First-principles data

formula & space group & functional & result \\
\hline
Ba2GeSbTe5 & Cmc21, #36 & r2SCAN+rVV10 & volume of the conventional unit cell (Z = 4) 1280 Å³ \\
Zr2NiBe3 & P6/mmm & r2SCAN & volume of the conventional unit cell (Z = 2) 165.8 Å³; volume per atom 13.82 Å³ \\
SnSi2CGe2 & P3m1, #156 & vdW-DF-C09 & cell volume 110.0 Å³; number of atoms in the cell 6; volume per atom 18.34 Å³ \\
HfO2 (hafnium dioxide) & Pca21, #29 & MACE-MPA-0+D3(BJ) (machine-learned potential) & cell volume (Z = 4) 132.8 Å³ \\
Ba2AlSi3 & R32 & r2SCAN & unit cell volume (hexagonal axes) 959.8 Å³; number of atoms in the cell 36 \\
FeMn2CaSr3O10 & I4mm, #107 & r2SCAN & unit cell volume (Z = 2) 393.7 Å³; volume per atom 11.58 Å³ \\
ZrSr2O2S2 & I4/mmm, #139 & LDA & conventional cell volume 255.9 Å³; number of formula units Z 2 \\
Hf6AlGaN & P3m1 & PET-OMat-S (machine-learned potential) & cell volume V (9 atoms) 165.3 Å³ \\
W5Mo3 & I-4m2, #119 & r2SCAN+SOC & volume of the unit cell 253.1 Å³; number of formula units Z 2; volume per atom 15.82 Å³ \\
hexagonal diamond elemental silicon & - & PBE & unit cell volume 81.70 Å³; number of atoms in the cell 4 \\
CaCO3 (calcium carbonate) & Imm2, #44 & r2SCAN & unit cell volume (Z = 2) 118.8 Å³ \\
ZnMg2CdS4 & P3m1, #156 & AM05 & volume of the unit cell 182.7 Å³; number of formula units Z 1 \\
VCsSbI6 & P312, #149 & r2SCAN+U+rVV10 & volume of the unit cell 422.4 Å³; number of atoms in the cell 9; volume per atom 46.93 Å³ \\
RhRbCs3O4 & Cm, #8 & MACE-MPA-0 (machine-learned potential) & cell volume V 449.3 Å³; number of formula units Z 2 \\
WTiN2 & P3m1, #156 & PBEsol & conventional cell volume (Z = 2) 93.59 Å³ \\
Th3Li2K3P4 & P-3m1, #164 & r2SCAN+rVV10 & unit cell volume (Z = 1) 357.4 Å³ \\